1. hexagonal LaPt2B [P6_222]: PET-OMAD-S (machine-learned potential) cell volume V (Z = 3) 207.2 Å³
2. NbAl [P63/mmc]: SCAN cell volume (Z = 2) 69.02 Å³
3. cubic thallium hexachlorostannate [Fm-3m]: r2SCAN meta-GGA volume of the conventional unit cell (Z = 4) 1006 Å³
4. triclinic CuHg2GaSe2S2 [P1]: vdW-DF-cx volume of the conventional unit cell (8 atoms) 191.6 Å³, volume per atom 23.95 Å³
5. hexagonal Ag7Zn2 [P-62m]: r2SCAN meta-GGA volume of the conventional unit cell 149.6 Å³, number of formula units Z 1
6. orthorhombic Ti2SnO4 [Pmma]: r2SCAN+U+rVV10 volume of the conventional unit cell 552.7 Å³, number of atoms in the cell 42
7. orthorhombic W2SiGe [Pmmm]: PET-OMAD-S (machine-learned potential) cell volume V 59.25 Å³, number of formula units Z 1
8. Li2Be2SbAs [P3m1]: r2SCAN meta-GGA cell volume 90.90 Å³, number of formula units Z 1
9. tetragonal MgCd4Se5 [I-4m2]: PET-OMAD-S (machine-learned potential) unit cell volume (20 atoms) 554.8 Å³
10. rhombohedral TiTaO4 [R-3m]: CHGNet 0.3.0 (machine-learned potential) cell volume V (hexagonal axes) 180.3 Å³, number of atoms in the cell 18
11. tetragonal LaFeCoB2 [I-4m2]: r2SCAN meta-GGA conventional cell volume 133.9 Å³, number of atoms in the cell 10
12. hexagonal Nb2Al3C4 [P6_3/mmc]: SevenNet-l3i5 (machine-learned potential) unit cell volume (Z = 2) 205.2 Å³